Simulation summary

triclinic KLiHg₂F₈ (No. 2) | DFT-r2SCAN | atomic volume: 15.0 Å3/atom
monoclinic V₂Co₄Ni₃ (No. 12) | DFT-r2SCAN | Drude plasma frequency: 3.32 eV | √⟨v_F²⟩: 2.19 ×10⁵ m/s | ρλ: 10.9 ×10⁻¹⁶ Ω m² | minimum plasma frequency: 2.79 eV | Drude plasma energy (maximum over directions): 3.79 eV | product of resistivity and electron mean free path along the most favourable axis: 8.54 ×10⁻¹⁶ Ω m²
triclinic OsBr₅ (No. 2) | DFT-HSE06 | calculated E_gap: 1.35 eV
hexagonal Mg₂Pt₃Ge (No. 194) | DFT-r2SCAN | ρλ product along the least favorable axis: 25.9 ×10⁻¹⁶ Ω m²